DFT results

Task: estimate the r2SCAN+rVV10 result for orthorhombic AlGaN2 (010) [wurtzite (10-10)] with a monoclinic Ni3Sn4 (100) overlayer.
Answer: shortest distance across 1.90 Å

Task: estimate the r2SCAN+rVV10 result for P213 PdGa(100) on Cmc21 Ge2ON2(010).
Answer: shortest distance across 1.87 Å and interface dipole -1.09 eV